Calculated properties

[hybrid DFT (HSE06)] monoclinic HfO2, complex formed by a strontium atom occupying a hafnium lattice site and a tin atom occupying a hafnium lattice site: metastable (−/2−) level relative to the valence band maximum = 1.32 eV, metastable (−/2−) level's depth below the conduction band minimum = 4.37 eV, metastable (2−/3−) level relative to the valence band maximum = 5.29 eV, metastable (2−/3−) level's depth below the conduction band minimum = 0.40 eV
[DFT (r2SCAN)] Y3Al4Si2 (P-62m): yttrium electric field gradient (Vzz) = 3.63 ×10²¹ V/m², asymmetry parameter of the electric field gradient at Y = 0.27, silicon electric field gradient (Vzz) = -2.97 ×10²¹ V/m², asymmetry parameter of the electric field gradient at Si = 0.00
[r2SCAN+U] CrV2O6 (P42/mnm): magnetization M = 0.44 μB per atom
[HSE06 + SOC] CaAl2O4 (P21/c), holes (remark: The holes are so heavy that they may hop rather than move in bands, which the calculation assumes): thermopower at 300 K for a doping level of 1e+18 cm⁻³ = 775 μV K⁻¹, thermopower at 300 K for a doping level of 1e+19 cm⁻³ = 576 μV K⁻¹, thermopower at 300 K for a doping level of 1e+20 cm⁻³ = 377 μV K⁻¹, thermopower at 300 K for a doping level of 1e+21 cm⁻³ = 172 μV K⁻¹